Calculated properties

crystal & space group & functional & result \\
\hline
BaAl2Ti2O8 & P-3 & r²SCAN & conventional cell volume 212.7 Å³; number of atoms in the cell 13 \\
lutetium tantalum oxide (LuTaO₄) & P4̄m2 & GGA-PBE & conventional cell volume (6 atoms) 69.00 Å³ \\
Ba-Mg-Pd compound BaMg₂Pd & Cmcm & r²SCAN & unit-cell volume (16 atoms) 438.6 Å³ \\
Ba₄N₂FI & R3̄m & r²SCAN & cell volume (hexagonal axes) 653.2 Å³; number of formula units Z 3 \\
TaOTe & Pmn2₁ & GGA-PBE & cell volume 110.3 Å³; number of formula units Z 2 \\
CsAuO2 & Cmcm & r2SCANh & conventional cell volume 392.0 Å³; number of formula units Z 4; volume per atom 24.50 Å³ \\
lanthanum praseodymium iron oxide (LaPrFe₂O₆) & Pmc2₁ & r2SCAN+U & unit-cell volume 243.0 Å³; number of atoms in the cell 20 \\
zinc molybdenum oxide (ZnMo₂O₄) & Fd3̄m & r2SCAN+U & unit cell volume (56 atoms) 673.1 Å³ \\